Computed values

r²SCAN+U run on purpurite (MnPO4) finished: S_vib at 50 K = 3.6 J/(mol K), S_vib at 100 K = 18.6 J/(mol K), S_vib at 200 K = 55.8 J/(mol K), S_vib at 298 K = 89.4 J/(mol K), S_vib at 600 K = 169.8 J/(mol K), S_vib at 1000 K = 239.4 J/(mol K)